DFT results

With DFT-PBEsol, we obtain for rhombohedral strontium zincate [R-3m] (at 6 GPa) a softest optical mode frequency at q = 0 (negative if unstable) of 116.0 cm⁻¹.

Calculations on SiGe3 [R3m] (+3% biaxial strain in the (0001) plane, other dimensions held) with MACE-MPA-0 (machine-learned potential) yield a softest optical mode frequency at q = 0 (negative if unstable) of 57.66 cm⁻¹.